Calculated properties

Calculations on InAlSb2 (Amm2) with PW91 (remark: doubtful: it relaxed to a cell whose proportions differ from the given one's by over 8%) yield a unit cell volume of 215.7 Å³ and a number of formula units Z of 2. Calculations on BiCuTeBr2 (Pnma) with HSEsol yield a volume of the conventional unit cell (Z = 4) of 544.2 Å³ and a volume per atom of 27.21 Å³.